crystal  space group  theory  result
CsK₂Ho(PO₄)₂  P3̄m1, no. 164  r²SCAN  Froehlich coupling parameter of the electron polaron 3.14; electron-polaron binding energy E_b 156 meV; e⁻ polaron eff. mass 0.92 m_0; average LO phonon energy 47 meV
AgGaO₂  I4̄2d, no. 122  r²SCAN  Froehlich coupling parameter of the electron polaron 1.05; electron-polaron binding energy E_b 43 meV; e⁻ polaron eff. mass 0.26 m_0; average LO phonon energy 41 meV
Y₄Al₄O₁₁  Pm, no. 6  r²SCAN  Froehlich coupling parameter of the electron polaron 3.49; electron-polaron binding energy E_b 273 meV; e⁻ polaron eff. mass 5.5 m_0; α_h 2.43; E_bind of the hole polaron 188 meV; hole-polaron mass m_pol 1.8 m_0
BaSrZnP₂  Cmc2₁, no. 36  r²SCAN+rVV10 and r²SCAN  Froehlich coupling parameter of the electron polaron 0.807; electron-polaron binding energy E_b 25 meV; e⁻ polaron eff. mass 0.41 m_0; α_h 0.854; E_bind of the hole polaron 26 meV; hole-polaron mass m_pol 0.48 m_0
GaBF₄  Pnma, no. 62  r²SCAN  Froehlich coupling parameter of the electron polaron 8.22; α_h 22.8; average LO phonon energy 28 meV
Ti(N₃)Cl₃  P1̄, no. 2  r²SCAN+rVV10 and r²SCAN  Froehlich coupling parameter of the electron polaron 5.32; electron-polaron binding energy E_b 261 meV; average LO phonon energy 45 meV
perovskite CaHfS₃  -  r²SCAN  Froehlich coupling parameter of the electron polaron 1.42; electron-polaron binding energy E_b 53 meV; e⁻ polaron eff. mass 0.62 m_0; α_h 1.42; E_bind of the hole polaron 54 meV; hole-polaron mass m_pol 0.58 m_0
RbNaS  P4/nmm  r²SCAN+rVV10 and r²SCAN  Froehlich coupling parameter of the electron polaron 2.06; electron-polaron binding energy E_b 58 meV; e⁻ polaron eff. mass 0.44 m_0; α_h 5.20; E_bind of the hole polaron 154 meV; average LO phonon energy 27 meV
YAgF₄  P4/mmm, no. 123  r²SCAN  Froehlich coupling parameter of the electron polaron 3.48; electron-polaron binding energy E_b 179 meV; e⁻ polaron eff. mass 1.2 m_0; average LO phonon energy 49 meV
CdAl₄P₄Se  R3m, no. 160  r²SCAN  Froehlich coupling parameter of the electron polaron 0.398; electron-polaron binding energy E_b 18 meV; e⁻ polaron eff. mass 0.38 m_0; α_h 0.679; E_bind of the hole polaron 32 meV; hole-polaron mass m_pol 1.4 m_0
CaY₂SnO₆  R3, no. 146  r²SCAN  Froehlich coupling parameter of the electron polaron 1.83; electron-polaron binding energy E_b 135 meV; e⁻ polaron eff. mass 0.70 m_0; average LO phonon energy 72 meV
rhombohedral ZnIn₂S₄  R3m, no. 160  r²SCAN+rVV10 and r²SCAN  Froehlich coupling parameter of the electron polaron 0.538; electron-polaron binding energy E_b 18 meV; e⁻ polaron eff. mass 0.18 m_0
ordered Ba₀.₅Sr₀.₅CuSeF  P4mm, no. 99  r²SCAN  Froehlich coupling parameter of the electron polaron 1.35; electron-polaron binding energy E_b 39 meV; e⁻ polaron eff. mass 0.39 m_0; α_h 3.14; E_bind of the hole polaron 97 meV
AlSnSbO₆  P3̄1c, no. 163  r²SCAN  Froehlich coupling parameter of the electron polaron 1.17; electron-polaron binding energy E_b 92 meV; e⁻ polaron eff. mass 0.34 m_0; average LO phonon energy 78 meV
Ba₂Zn₂O₂TeSe  P3m1, no. 156  r²SCAN  Froehlich coupling parameter of the electron polaron 1.17; electron-polaron binding energy E_b 38 meV; e⁻ polaron eff. mass 0.31 m_0; α_h 2.07; E_bind of the hole polaron 69 meV
CdC₇H₂O₆·3H₂O  P1, no. 1  r²SCAN  Froehlich coupling parameter of the electron polaron 7.31; α_h 6.01; average LO phonon energy 44 meV
SrAl₄S₇  Pmn2₁, no. 31  r²SCAN  Froehlich coupling parameter of the electron polaron 2.81; electron-polaron binding energy E_b 75 meV; e⁻ polaron eff. mass 1.3 m_0; average LO phonon energy 25 meV
hexagonal ZnSe  -  r²SCAN  Froehlich coupling parameter of the electron polaron 0.384; electron-polaron binding energy E_b 12 meV; e⁻ polaron eff. mass 0.14 m_0; α_h 0.901; E_bind of the hole polaron 28 meV; hole-polaron mass m_pol 1.0 m_0
LiLa(CO₃)₂  C2/c, no. 15  r²SCAN  Froehlich coupling parameter of the electron polaron 12.1; α_h 8.84; average LO phonon energy 57 meV
La₂Zn₂O₅  Pnma, no. 62  r²SCAN  Froehlich coupling parameter of the electron polaron 1.97; electron-polaron binding energy E_b 117 meV; e⁻ polaron eff. mass 0.68 m_0; average LO phonon energy 58 meV
PbCuAsO₄  P1̄, no. 2  r²SCAN  Froehlich coupling parameter of the electron polaron 2.87; electron-polaron binding energy E_b 102 meV; e⁻ polaron eff. mass 1.5 m_0; α_h 8.00; average LO phonon energy 34 meV
BaGa₂Te₂Se₂  Cccm, no. 66  r²SCAN+rVV10 and r²SCAN  Froehlich coupling parameter of the electron polaron 0.919; electron-polaron binding energy E_b 19 meV; e⁻ polaron eff. mass 0.39 m_0; α_h 1.49; E_bind of the hole polaron 30 meV; hole-polaron mass m_pol 0.96 m_0
ordered Ba₀.₂₅Ca₀.₇₅F₂  Pm3̄m, no. 221  r²SCAN  Froehlich coupling parameter of the electron polaron 4.09; electron-polaron binding energy E_b 228 meV; e⁻ polaron eff. mass 1.6 m_0; α_h 8.41; average LO phonon energy 53 meV
Zn₂InGaO₅  P6₃/mmc, no. 194  r²SCAN  Froehlich coupling parameter of the electron polaron 1.04; electron-polaron binding energy E_b 70 meV; e⁻ polaron eff. mass 0.28 m_0; α_h 4.36; E_bind of the hole polaron 308 meV; average LO phonon energy 66 meV
MgAl₆O₁₀  Cm, no. 8  r²SCAN  Froehlich coupling parameter of the electron polaron 2.36; electron-polaron binding energy E_b 242 meV; average LO phonon energy 100 meV
gamma-P₃N₅  Imm2, no. 44  r²SCAN  Froehlich coupling parameter of the electron polaron 1.05; electron-polaron binding energy E_b 128 meV; e⁻ polaron eff. mass 1.1 m_0; α_h 1.36; E_bind of the hole polaron 169 meV; hole-polaron mass m_pol 1.6 m_0
MgTiRhAl  F4̄3m, no. 216  r²SCAN  Froehlich coupling parameter of the electron polaron 0.533; electron-polaron binding energy E_b 16 meV; e⁻ polaron eff. mass 1.5 m_0; α_h 0.514; E_bind of the hole polaron 16 meV; hole-polaron mass m_pol 1.5 m_0
ordered Ba₀.₅Ca₀.₅O₂  P1̄, no. 2  r²SCAN  Froehlich coupling parameter of the electron polaron 3.61; electron-polaron binding energy E_b 167 meV; e⁻ polaron eff. mass 2.0 m_0; α_h 5.23; E_bind of the hole polaron 250 meV; average LO phonon energy 44 meV
ordered CuGa₀.₇₅Al₀.₂₅Se₂  P1, no. 1  r²SCAN  Froehlich coupling parameter of the electron polaron 0.155; electron-polaron binding energy E_b 5.0 meV; e⁻ polaron eff. mass 0.11 m_0; α_h 0.333; E_bind of the hole polaron 11 meV; average LO phonon energy 32 meV
hexagonal Cs₂NaGaF₆  -  r²SCAN  Froehlich coupling parameter of the electron polaron 4.32; electron-polaron binding energy E_b 155 meV; e⁻ polaron eff. mass 1.4 m_0; average LO phonon energy 34 meV
Ca(NH2)2  P21/c  r²SCAN  Froehlich coupling parameter of the electron polaron 2.44; electron-polaron binding energy E_b 141 meV; e⁻ polaron eff. mass 0.76 m_0; α_h 4.92; E_bind of the hole polaron 296 meV
merwinite (Ca₃MgSi₂O₈)  -  r²SCAN  Froehlich coupling parameter of the electron polaron 2.96; electron-polaron binding energy E_b 178 meV; e⁻ polaron eff. mass 0.90 m_0; average LO phonon energy 58 meV